tetragonal GeP4SnZn2 in I-4 by DFT-r2SCAN => unit cell volume 339.7 Å³, number of formula units Z 2
rhombohedral BiLaO3 in R3c by DFT-PBEsol => volume of the conventional unit cell (hexagonal axes) 499.1 Å³, number of formula units Z 6
orthorhombic AlN4Sc3 in Imm2 by PET-OMat-S (machine-learned potential) => volume of the conventional unit cell 204.2 Å³, number of atoms in the cell 16
orthorhombic AuHg3Sr2 in Imm2 by MACE-MPA-0 (machine-learned potential) => unit-cell volume 346.8 Å³, number of formula units Z 2
rhombohedral C3Nb2Ta in R32 by DFT-PBEsol => unit cell volume (hexagonal axes, 18 atoms) 204.0 Å³
CoHfS3 in P3m1 by r2SCAN+rVV10 => volume of the unit cell 1637 Å³, number of formula units Z 16
orthorhombic AsGa4P3 in Amm2 by DFT-PBE => cell volume 344.5 Å³, number of formula units Z 2, volume per atom 21.53 Å³
wurtzite CSi by DFT-HSE06 => unit-cell volume (4 atoms) 41.07 Å³
tetragonal Co4GeSc2Sn in P4/nmm by r2SCAN+rVV10 => unit cell volume 219.1 Å³, number of formula units Z 2
rocksalt IK by r2SCAN+rVV10 => conventional cell volume 343.8 Å³, number of formula units Z 4
tetragonal Cl5Cs2INiTl in I4/mmm by r2SCAN+rVV10 => volume of the unit cell 1211 Å³, number of formula units Z 4
trigonal S3Se4TeTl8 in P3m1 by PBE+D3(BJ) => unit cell volume 493.9 Å³, number of atoms in the cell 16
hexagonal MnPd5 in P-62m by HISS (remark: not the ground state) => unit cell volume 91.06 Å³, number of atoms in the cell 6
Al3BAs4 in P-43m by DFT-PBEsol => unit-cell volume (Z = 1) 163.3 Å³
rhombohedral CdF3Na in R3c by BLYP+U => unit-cell volume (hexagonal axes) 462.2 Å³, number of atoms in the cell 30, volume per atom 15.41 Å³
cubic Pd in Fm-3m by DFT-PBE => volume of the unit cell (4 atoms) 61.28 Å³